Calculated properties

According to r2SCAN + spin-orbit coupling, Fe₃S in I4̄, #82 has a magnetic anisotropy field of 0.12 T, a magnetic hardness parameter of 0.17 and a spin magnetisation of 2.00 T.